crystal & symmetry & method & result \\
\hline
zinc-blende BP & F-43m & GGA-PBEsol & unit cell volume 92.38 Å³; number of atoms in the cell 8 \\
Cs3Mn2GeCl9 & P63/mmc & r²SCAN+rVV10 & unit cell volume (Z = 2) 827.4 Å³ \\